{"formula": "Al(OH)₂I·2H₂O", "sg": "C2/c, #15", "xc": "r²SCAN+rVV10", "hull distance [meV/atom]": 0.0, "cohesive energy [eV/atom]": 3.99, "mass density [g/cc]": 2.63, "formation energy with SOC [eV/atom]": -1.441}
{"formula": "TlHgICl2", "sg": "P21/m", "xc": "r²SCAN+rVV10", "hull distance [meV/atom]": 40, "cohesive energy [eV/atom]": 2.25, "mass density [g/cc]": 6.53, "formation energy with SOC [eV/atom]": -0.776}
{"formula": "C19H15N3O2", "sg": "P-1", "xc": "r²SCAN+rVV10", "hull distance [meV/atom]": 212, "cohesive energy [eV/atom]": 5.25, "mass density [g/cc]": 1.43}
{"formula": "Sm₂C₃N₆", "sg": "C2/m, #12", "xc": "r2SCAN", "remark": "4f levels left out", "hull distance [meV/atom]": 0.0, "mass density [g/cc]": 4.68}
{"formula": "CuLuO₃", "sg": "Pnma, #62", "xc": "r2SCAN", "hull distance [meV/atom]": 47, "cohesive energy [eV/atom]": 5.59, "mass density [g/cc]": 8.80}
{"formula": "Sr₅Ba₂B₄S₁₃", "sg": "C2/c, #15", "xc": "r2SCAN", "hull distance [meV/atom]": 0.0, "cohesive energy [eV/atom]": 4.88, "mass density [g/cc]": 3.39}
{"formula": "Si (silicon)", "sg": "P222₁, #17", "xc": "r2SCAN", "hull distance [meV/atom]": 60, "cohesive energy [eV/atom]": 4.61, "mass density [g/cc]": 2.25, "experiment": "Si (diamond, Fd-3m): cohesive energy = 4.64 eV per atom (0 K); Si (phase not stated): density = 2.33 g/cm³ (p+ diffused layer)"}
{"formula": "Cs₃AsS₄ (cesium tetrathioarsenate)", "sg": "Pnma, #62", "xc": "r²SCAN+rVV10", "hull distance [meV/atom]": 0.0, "cohesive energy [eV/atom]": 3.32, "mass density [g/cc]": 3.68}
{"formula": "InBiLi₂Se₄", "sg": "P2/m, #10", "xc": "r2SCAN", "hull distance [meV/atom]": 45, "cohesive energy [eV/atom]": 3.13, "mass density [g/cc]": 5.89, "formation energy with SOC [eV/atom]": -0.850}
{"formula": "V₃Rb₂Cl₈", "sg": "C2/m, #12", "xc": "r²SCAN+U+rVV10", "hull distance [meV/atom]": 60, "mass density [g/cc]": 2.85}
{"formula": "Zn₃B₇O₁₃F", "sg": "R3c, #161", "xc": "r2SCAN", "hull distance [meV/atom]": 0.0, "cohesive energy [eV/atom]": 5.98, "mass density [g/cc]": 3.79}
{"formula": "PbSrCs₂Cl₆", "sg": "Fm3̄m, #225", "xc": "r²SCAN+rVV10", "hull distance [meV/atom]": 39, "cohesive energy [eV/atom]": 3.68, "mass density [g/cc]": 3.59, "formation energy with SOC [eV/atom]": -2.204}
{"formula": "NdSrH₅", "sg": "I4₁md, #109", "xc": "r2SCAN", "remark": "4f levels left out", "hull distance [meV/atom]": 13, "mass density [g/cc]": 4.51}
{"formula": "Zn₂O₂F₄", "sg": "C2/m, #12", "xc": "r²SCAN+rVV10", "hull distance [meV/atom]": 92, "cohesive energy [eV/atom]": 3.47, "mass density [g/cc]": 3.28}
{"formula": "PaScMg₂N₄", "sg": "P2/m, #10", "xc": "r2SCAN", "hull distance [meV/atom]": 56, "cohesive energy [eV/atom]": 5.68, "mass density [g/cc]": 6.41, "formation energy with SOC [eV/atom]": -1.571}
{"formula": "CaHgCl2", "sg": "R-3m", "xc": "r²SCAN+rVV10", "hull distance [meV/atom]": 118, "cohesive energy [eV/atom]": 3.38, "mass density [g/cc]": 4.20, "formation energy with SOC [eV/atom]": -1.965}